First-principles data

r2SCAN+rVV10 predicts that CsTi2Sb2H in P4/mmm has a ρ_calc of 5.25 g cm⁻³, an energy above the lowest-energy combination of other phases of 25 meV atom⁻¹, an E_coh of 3.67 eV/atom and a density of states at the Fermi energy of 0.27 per eV per atom.
r2SCAN predicts that NbTc2Ge in P6_3/mmc has a ρ_calc of 9.29 g cm⁻³, an energy above the lowest-energy combination of other phases of 270 meV atom⁻¹, an E_coh of 5.77 eV/atom and a density of states at the Fermi energy of 0.79 per eV per atom.
r2SCAN gives MgZn2-type ScRe2 a ρ_calc of 13.48 g cm⁻³, an energy above the lowest-energy combination of other phases of -175 meV atom⁻¹, an E_coh of 6.75 eV/atom and a density of states at the Fermi energy of 0.66 per eV per atom.
PBEsol predicts that CsNa3F4 in Pm-3m has a ρ_calc of 3.191 g cm⁻³, a mean nearest-neighbor separation of 2.624 angstrom, a unit-cell edge length a of 5.249 angstrom, a mean interatomic distance between cesium and its 6 nearest neighbouring atoms of 2.624 angstrom and a mean interatomic distance between sodium and its 6 nearest neighbouring atoms of 2.624 angstrom.